Calculated properties

Within SOGGA, the Pd-Cu-Ag compound Pd2Cu2Ag3 (space group Cm, #8) is found to have a cell volume of 201.2 Å³, a number of atoms in the cell of 14 and a volume per atom of 14.37 Å³. the Sc-Pd-Au-Zn compound ScPdAuZn (space group F-43m, #216) was studied in r²SCAN, where its unit cell volume equals 264.6 Å³ and its number of formula units Z equals 4. RbMnCl4 (rubidium manganese chloride) (space group P21/c, #14) was studied in r2SCAN+U, where its volume of the unit cell (Z = 4) equals 690.5 Å³. HfTiS4 (hafnium titanium sulfide) (space group C2/c, #15) was studied in SCAN+rVV10, where its unit cell volume (24 atoms) equals 497.7 Å³ and its volume per atom equals 20.74 Å³. Within r²SCAN, CdThF6 (cadmium thorium fluoride) (space group Fm-3m, #225) is found to have a unit cell volume (32 atoms) of 708.6 Å³. Within PET-OMat-S (machine-learned potential), MgHg2ZnS4 (magnesium mercury zinc sulfide) (space group R3m, #160) is found to have a unit cell volume (hexagonal axes) of 580.5 Å³, a number of formula units Z of 3 and a volume per atom of 24.19 Å³. Within PBEsol, Sc5Ni4Zn (space group P4/mmm) is found to have a unit cell volume of 157.7 Å³ and a number of formula units Z of 1. InZnAsTe (space group R3m, #160) was studied in r2SCAN+rVV10, where its unit cell volume (hexagonal axes, Z = 3) equals 338.2 Å³ and its volume per atom equals 28.18 Å³. Ba2Zr2Ti3O12 (barium zirconium titanium oxide) (space group R-3, #148) was studied in rigid-ion Morse (force field), where its volume of the unit cell (hexagonal axes) equals 755.7 Å³ and its number of atoms in the cell equals 57. Within r²SCAN, α-cristobalite-like CO2 (space group P41212) is found to have a unit cell volume of 89.91 Å³, a number of formula units Z of 4 and a volume per atom of 7.493 Å³. Within LDA, the Ag-Pd-Cu-Sn compound Ag3PdCu2Sn2 (space group Amm2, #38) is found to have a unit cell volume (Z = 2) of 253.8 Å³ and a volume per atom of 15.86 Å³. Nb3TiO8 (niobium titanium oxide) (space group Cmmm, #65) was studied in r²SCAN, where its unit-cell volume equals 275.1 Å³ and its number of atoms in the cell equals 24. Within PBEsol, MnCo2Pd8 (space group C2/m) is found to have a volume of the conventional unit cell of 304.7 Å³ and a number of atoms in the cell of 22. hR24-tungsten triboride (space group R-3m, #166) was studied in PBEsol, where its unit cell volume (hexagonal axes) equals 217.7 Å³, its number of formula units Z equals 6 and its volume per atom equals 9.069 Å³. Within r2SCAN+D3(BJ), beryllium chloride (space group Fm-3m, #225) is found to have a conventional cell volume of 210.9 Å³, a number of atoms in the cell of 12 and a volume per atom of 17.58 Å³. LiZn2InO4 (lithium zinc indium oxide) (space group Pc, #7) was studied in r²SCAN, where its volume of the conventional unit cell equals 196.3 Å³ and its number of formula units Z equals 2. Within r²SCAN, TaNbMo2 (space group P2/m) is found to have a cell volume V (4 atoms) of 66.67 Å³. Within BEEF-vdW, KLaI4 (potassium lanthanum iodide) (space group P4/mmm, #123) is found to have a volume of the unit cell of 271.1 Å³ and a number of atoms in the cell of 6. Within MACE-MPA-0 (machine-learned potential), NbMoNi4Si6 (niobium molybdenum nickel silicide) (space group Pm, #6) (remark: doubtful: it relaxed to a cell whose proportions differ from the given one's by over 8%) is found to have a cell volume V (Z = 1) of 166.6 Å³. K2SnGeTe4 (space group Fmm2) was studied in HSE06, where its volume of the unit cell equals 1393 Å³, its number of atoms in the cell equals 32 and its volume per atom equals 43.55 Å³. Within PET-MAD-S 1.6+D3(BJ) (machine-learned potential), LiAlO2 (space group P41212) is found to have a volume of the conventional unit cell (16 atoms) of 163.8 Å³. Within r²SCAN, KMgRhCl6 (potassium magnesium rhodium chloride) (space group P312, #149) is found to have a volume of the unit cell (Z = 1) of 239.7 Å³. Within vdW-DF3-opt2, molybdenum ditelluride (space group P-6m2, #187) is found to have a volume of the conventional unit cell of 84.56 Å³, a number of formula units Z of 1 and a volume per atom of 28.19 Å³. Ba2LuCr3O8 (barium lutetium chromium oxide) (space group P4/mmm, #123) was studied in PBE+U, where its unit cell volume equals 182.4 Å³ and its number of atoms in the cell equals 14. Within PBEsol, Zr2Si3 (zirconium silicide) (space group Fdd2, #43) is found to have a unit cell volume (Z = 8) of 647.0 Å³. Within r²SCAN, AlBN2 (space group R3m) is found to have a volume of the conventional unit cell (hexagonal axes, Z = 3) of 98.43 Å³. Cs2POF5 (space group I4mm) was studied in PBEsol, where its cell volume V equals 347.7 Å³, its number of atoms in the cell equals 18 and its volume per atom equals 19.32 Å³. Ti3TaAl2 (space group P-6m2) was studied in r²SCAN, where its unit-cell volume equals 99.42 Å³ and its number of atoms in the cell equals 6. Within AM05, the Li-Ti-Pd-Al compound LiTiPdAl (space group F-43m, #216) is found to have a unit cell volume (16 atoms) of 226.5 Å³. Al2Cu2PtIrNi2 (space group P-4m2, #115) was studied in PET-OMat-S (machine-learned potential), where its unit cell volume (8 atoms) equals 103.5 Å³. InGa2AlSb4 (indium gallium aluminum antimonide) (space group P-42m, #111) was studied in r²SCAN, where its cell volume V equals 244.1 Å³ and its number of formula units Z equals 1. Sr2NiCuAs2 (space group P-6m2) was studied in PBEsol, where its cell volume V equals 127.9 Å³ and its number of formula units Z equals 1.